Computed values

K2H4CoTe2O10 (space group P-1) | HSE06 hybrid DFT | calculated band gap: 1.71 eV
CuAu-type In0.5Ga0.5P | PBE0@PBE | calculated band gap: 2.43 eV [lab value: In0.5Ga0.5P (phase not stated): band gap 1.8 eV]
LaPd4AlIn (space group #119) | rSCAN | calculated band gap: 0.00 eV
SrHI (space group #129) | GW (G0W0@r²SCAN) | calculated band gap: 5.23 eV
Sc4PtNi2Al (space group #166), (0001) biaxial strain, ε = -1% | HSE06 hybrid DFT | calculated band gap: 0.00 eV
MgRh4Zn2Sn (space group R-3m) | r2SCAN meta-GGA | calculated band gap: 0.00 eV
La12Co5Pt (space group #12) | r²SCAN+rVV10 | calculated band gap: 0.00 eV
Ba6Mg2In (space group #69) | HSE06 hybrid DFT | calculated band gap: 0.00 eV
BaLaON (space group #26) | HSE06 hybrid DFT | calculated band gap: 2.12 eV
TlHCO2 (space group Pnna) | HSE06 hybrid DFT | calculated band gap: 4.41 eV
Sr2CuAg4Al5 (space group Amm2) | r2SCAN meta-GGA | calculated band gap: 0.00 eV
Zn2Sn2Sb3As (space group #5) | GW (G0W0@HSE06) | calculated band gap: 0.51 eV